DFT results

| crystal | symmetry | case | method | remark | calculated E<sub>gap</sub> [eV] |
|---|---|---|---|---|---|
| Ba2Cd4InSi3 | P-4m2 | - | DFT-HSE06 | - | 0.00 |
| C16H24N2NiO10S2 | P-1 | - | DFT-HSE06 | - | 3.88 |
| NaSO2Br | P21/m | (010) surface, 11.0 Å film | DFT-PBEsol | - | 1.55 |
| SrNb<sub>2</sub>N<sub>4</sub> | P2<sub>1</sub>/c | - | DFT-HSE06 | - | 3.39 |
| CsBe<sub>2</sub>GaF<sub>8</sub> | R-3m | - | DFT-HSE06 | - | 8.38 |
| TiCu<sub>3</sub> | Pm-3m | - | optB88-vdW | - | 0.00 |
| ordered Zr<sub>0.5</sub>Ti<sub>0.5</sub>Fe<sub>2</sub> | F-43m | - | DFT (LDA) | doubtful | 0.00 |
| Sb<sub>3</sub>GaPAs<sub>3</sub> | R3m | - | DFT (LDA) | - | 0.00 |